SrCeN2 (space group R-3m, no. 166) / r2SCAN / frequency of the strongest IR mode: 175 cm⁻¹ / integrated molar absorption coefficient of the strongest IR band: 5575 km/mol / total IR intensity: 7264 km/mol / max. polar LO freq.: 510 cm⁻¹
Bi6HfO8(PO4)2 (space group C2, no. 5) / r2SCAN / frequency of the strongest IR mode: 1118 cm⁻¹ / integrated molar absorption coefficient of the strongest IR band: 2846 km/mol / total IR intensity: 25773 km/mol / max. polar LO freq.: 1166 cm⁻¹
Ca2YBiO6 (space group R3, no. 146) / r2SCAN / frequency of the strongest IR mode: 337 cm⁻¹ / integrated molar absorption coefficient of the strongest IR band: 2483 km/mol / total IR intensity: 7868 km/mol / max. polar LO freq.: 649 cm⁻¹
CuNbO3F (space group P-1, no. 2) / r²SCAN and HSE06 / frequency of the strongest IR mode: 527 cm⁻¹ / integrated molar absorption coefficient of the strongest IR band: 1412 km/mol / total IR intensity: 6140 km/mol / max. polar LO freq.: 1019 cm⁻¹